Calculated properties

## rutile tin dioxide (P42/mnm, No. 136)
BLYP results
ω_max(Γ) with LO-TO splitting: 681 cm⁻¹

## β-manganese sulfide
revPBE+D3 results
remark: D3 may have made this false
ω_max(Γ) with LO-TO splitting: 349 cm⁻¹
longitudinal optical phonon frequency at the Γ point: 349 cm⁻¹

## wulfenite (PbMoO4) (I41/a)
HSE06 hybrid DFT results
ω_max(Γ) with LO-TO splitting: 921 cm⁻¹